Calculated properties

Compound, Symmetry, System, lab value, Theory, Remark, Result
MgCdSi₂As₄, "Pc, #7", -, -, HSE06 with spin-orbit coupling, -, excess of the least direct gap over the band gap by HSE06 with spin-orbit coupling 0.08 eV; narrowing of HSE06's band gap by spin-orbit coupling 0.06 eV
Ta8Ni8GeSi7, Pm, -, -, r²SCAN, -, volume 13 Å³/atom
WMoCuAl₅, "P4/mmm, #123", -, -, r²SCAN, -, elastic constant C33 329.2 GPa; elastic constant C44 118.0 GPa; Poisson's ratio (Hill average) 0.214; longitudinal speed of sound in a polycrystal 6.792 km/s; transverse speed of sound in a polycrystal 4.095 km/s; elastic Debye temperature 553.1 K
c-BP, -, -1.2% biaxial strain in the (001) plane, "unstrained BP (sphalerite, F-43m): density 2.9 g/cm³ (low-temperature form)", PBEsol, -, density 3.056 g/cm³; mean distance to the nearest neighbour 1.946 Å; shortest distance from B to its first shell of neighbours 1.946 Å; longest distance from B to its first shell of neighbours 1.946 Å; strain normal to the (001) plane 0.567 %
MnIn₃P₃Se, "R3m, #160", -, -, HSE06, -, computed band gap 1.4 eV
ScAlGaN₃, "P3m1, #156", -, -, LAK, -, mean electron effective mass 0.53 m_e
EuICl, "P4/nmm, #129", -, -, r2SCAN+rVV10, -, density 5.77 g/cm³; cohesive energy 4.10 eV/atom
Ti₄Fe₃Ir, "Im-3m, #229", -, -, r²SCAN, -, density 8.24 g/cm³; energy above competing phases 8 meV/atom; cohesive energy 5.42 eV/atom; states at Fermi level 0.68 per eV per atom
TiCo2Ir, P4/mmm, -, -, r²SCAN, -, root-mean-square Fermi velocity 3.87 10⁵ m/s; excess of the majority spin's squared plasma frequency over the minority's -11.0 eV²
Mo₄MnAs, "P4/mcc, #124", -, -, PBE, -, largest spin moment on one atom 0.000 μB
HgZnP, "F-43m, #216", -, -, PBEsol, -, lowest optical phonon at the zone centre (negative if imaginary) 77.19 cm⁻¹
K₂BeO₂, "P2₁/c, #14", -, -, r2SCAN+rVV10, -, net magnetic moment 0.0 μB/atom
KLiBeF4, P63, -, -, HSE06, -, computed band gap 9.3 eV
CsRb₂Au₃Bi₂, "R-3m, #166", "temperature: 300, doping: 20", -, a constant relaxation time in r2SCAN with spin-orbit coupling, -, Seebeck coefficient with 10²⁰ electrons per cm³ at 300 K from the bands alone -68 μV/K; Seebeck coefficient with 10²⁰ holes per cm³ at 300 K from the bands alone 221 μV/K
Ho₉Ti₆TaO₂₈, "P1, #1", -, -, r²SCAN, -, formation energy -3.7 eV/atom
Zr5TiTe2, C2, -, -, r²SCAN, -, net magnetic moment 0.0 μB/atom
Te₇O₁₂F₄, "C2/c, #15", -, -, r2SCAN+rVV10, without LO-TO splitting, highest zone-center phonon frequency 796 cm-1
BaLaMn₂O₆, "R-3, #148", -, -, r²SCAN, -, density 6.39 g/cm³; energy above competing phases 27 meV/atom; cohesive energy 5.74 eV/atom
WC-type NbN, -, +1% biaxial strain in the (11-20) plane, -, PET-OMAD-S (machine-learned potential), -, "energy relative to the unstrained cell 4.356 meV/atom; mean in-plane stress, positive in tension 6.356 GPa"
VNiP, "Pnma, #62", -, -, r²SCAN, -, density 6.67 g/cm³; energy above competing phases -38 meV/atom; cohesive energy 5.07 eV/atom; states at Fermi level 0.50 per eV per atom
NiMo2O6, Pbcn, -, -, r2SCAN+U, -, largest atomic moment 1.68 μB; magnetisation 0.00 T; lead of parallel spins over the best other order -13 meV per magnetic atom
W₃Mo, "P4₂/mmc, #131", -, -, r²SCAN, -, density of states within about 0.2 eV of the Fermi level 0.370 states/eV per atom
Y₂ScInN₄, "R-3m, #166", -, -, PBEsol, -, bulk modulus 181 GPa
WMo3, P2/m, -, -, PBEsol, -, Poisson's ratio (Hill average) 0.299; longitudinal speed of sound in a polycrystal 6.093 km/s; transverse speed of sound in a polycrystal 3.262 km/s; elastic Debye temperature 435.7 K